Simulation summary

- IrMgPdZn [Pmmm, #47]: r²SCAN DOS at EF with SOC 0.27 per eV per atom